Calculated properties

Q: What does r²SCAN give for NbZn4 (Imma, no. 74)?
A: The orbital-resolved DOS at EF for Nb 4d (eV⁻¹ per Nb atom) is 1.31 and the orbital-resolved DOS at EF for Zn 3d (eV⁻¹ per Zn atom) is 0.013.

Q: What does r²SCAN give for Ni2PdP (Cmcm, no. 63)?
A: The orbital-resolved DOS at EF for Ni 3d (eV⁻¹ per Ni atom) is 0.46, the orbital-resolved DOS at EF for Pd 4d (eV⁻¹ per Pd atom) is 0.21 and the orbital-resolved DOS at EF for P 3p (eV⁻¹ per P atom) is 0.26.

Q: What does r²SCAN give for Y4MgZn2Al (R-3m, no. 166)?
A: The orbital-resolved DOS at EF for Y 4d (eV⁻¹ per Y atom) is 1.33, the orbital-resolved DOS at EF for Zn 3d (eV⁻¹ per Zn atom) is 0.020 and the orbital-resolved DOS at EF for Al 3p (eV⁻¹ per Al atom) is 0.38.

Q: What does r²SCAN give for Mg2Pt2In (Immm)?
A: The orbital-resolved DOS at EF for Pt 5d (eV⁻¹ per Pt atom) is 0.18, the orbital-resolved DOS at EF for In 5s (eV⁻¹ per In atom) is 0.067 and the orbital-resolved DOS at EF for In 5p (eV⁻¹ per In atom) is 0.50.